Cu2O3 in R-3c was studied in r²SCAN+U, where its E_form equals -0.5 eV per atom.

Within PBEsol, Co3NiRu in Imm2 is found to have an E_form of 0.1 eV per atom.

Within r²SCAN+rVV10, K3Se5 in P1 is found to have an E_form of -0.8 eV per atom.

ZnZr3 in P-6m2 was studied in r2SCAN, where its E_form equals 0.0 eV per atom.

Within r2SCAN, hexacelsian (Al2BaO8Si2) in P-3 is found to have an E_form of -3.3 eV per atom. Experiment gives Al2BaO8Si2 (phase not stated) a formation enthalpy of -4222.1 kJ/mol (298 K).

Within HSE06+D3(BJ), C16H14IN3Te2 in P1 (remark: doubtful: it includes the strain energy of another functional's geometry) is found to have an E_form of 0.1 eV per atom.

Within r2SCAN, Ba2P2Sn in Immm is found to have an E_form of -0.9 eV per atom.

Sc2Al3Ge in R-3m was studied in r2SCAN, where its E_form equals -0.5 eV per atom.

D022 Ni3V was studied in PET-OMat-S (machine-learned potential), where its E_form equals -0.2 eV per atom.

Within r2SCAN, Bi2CuO6Pt in P21/c is found to have an E_form of -1.0 eV per atom.

CaMg5N6O2Ta2 in P1 was studied in r2SCAN, where its E_form equals -1.7 eV per atom.

MgN4Ta2 in Cmcm was studied in r2SCAN, where its E_form equals -1.2 eV per atom.

Within r²SCAN+rVV10, Cl3Ir2La6Ru in C2/m is found to have an E_form of -1.4 eV per atom.

Bi2CrO6Tl in R3 was studied in r²SCAN+U, where its E_form equals -1.4 eV per atom.

Sc2Ni2Zn3 in C2/m was studied in r2SCAN, where its E_form equals -0.4 eV per atom.

BiCs3O3 in P213 was studied in r²SCAN+rVV10, where its E_form equals -1.5 eV per atom.

F2MgO2Ti in Pc was studied in r²SCANh, where its E_form equals -3.5 eV per atom.

Mo8Zn in I4/mmm was studied in PET-OMat-S (machine-learned potential), where its E_form equals 0.1 eV per atom.

CLu3Tl in Pm-3m was studied in r2SCAN, where its E_form equals -0.6 eV per atom.

LaCuAuGe2 in I-4m2 was studied in r²SCAN+SOC, where its E_form equals -0.6 eV per atom.

HfSnW in I4/mmm was studied in HSE06, where its E_form equals -0.1 eV per atom.

C4HfNb2Ti in P2/m was studied in HSE06, where its E_form equals -0.9 eV per atom.

Within r²SCAN+rVV10, F3OV in P21/c is found to have an E_form of -2.9 eV per atom.

Within r2SCAN, IrRhSnZr in F-43m is found to have an E_form of -0.7 eV per atom.